Calculated properties

Ba4Mn3CmO12 (space group C2/m, No. 12); r²SCAN+U; V/N: 14 A^3/atom